{"compound": "La7GdO12", "space_group": "I212121", "method": "r2SCAN meta-GGA", "magnetic moment [μB/formula unit]": 7.0}